Simulation summary

crystal, space group, theory, frequency ω of the strongest infrared-active mode [cm-1], infrared intensity IIR of the strongest IR-active phonon [km/mol], total infrared intensity [km/mol], maximum polar LO phonon wavenumber [cm-1]
orthorhombic SnCO3 (tin(II) carbonate), "Pnma, orthorhombic", r2SCAN+rVV10 and r2SCAN, 1499, 1969, 4129, 1608
orthorhombic Cs2CuBr4 (cesium tetrabromocuprate), "Pnma, orthorhombic", r2SCAN+rVV10 and HSE06, 236, 121, 393, 251
Fe2O2(TeO3), P21/c, r2SCAN+U and HSE06, 479, 1165, 8132, 789
trigonal Ba2NiPtO6, "P-3m1, trigonal", r2SCAN+U, 502, 1664, 4839, 628
Ba2LaNbO6, C2/m, r²SCAN, 161, 1792, 13597, 664
SnGeSi2, I-42d, r²SCAN, 386, 14.7, 46.1, 394
trigonal Ba3ZrSn2O9, "P-3m1, trigonal", r²SCAN, 253, 5056, 14334, 739
monoclinic LiSmO2, "P21/c, monoclinic", r²SCAN, 271, 601, 2914, 694